Calculated properties

DFT-HSE06 run on Ba4Fe (space group Pm-3m) (remark: another spin order may be lower) finished: net magnetic moment = 2.48 μB per formula unit
r2SCAN+D4 run on ScPoBr (space group Pmmn) finished: magnetic moment per formula unit = 0.00 μB